Simulation summary

| crystal | symmetry | case | functional | lowest optical phonon at the zone centre (negative if imaginary) [cm⁻¹] |
|---|---|---|---|---|
| Ti3Mo2Zr3C8 | P3m1 | - | r2SCAN | 37.35 |
| monoclinic Al₄SSe₃Te₂ | C2 | - | HISS | -178.8 |
| monoclinic BrMgO | C2/m | - | MACE-MPA-0+D3(BJ) (machine-learned potential) | 48.52 |
| monoclinic CNV₂Zr₂ | P2/m | - | r²SCAN+D3(BJ) | 154.3 |
| ScHf4Ti | Amm2 | -1.2% biaxial strain in the (100) plane | PBEsol | 86.73 |
| trigonal C₃SiTiV | P3m1 | - | MACE-MPA-0 (machine-learned potential) | 77.14 |
| AuCuS | Cmcm | on the lattice of AgCuS | PBEsol | 42.05 |
| cubic ScNi₄Au intermetallic | F-43m | uniaxial [111] strain of +3.6% | SOGGA | 107.8 |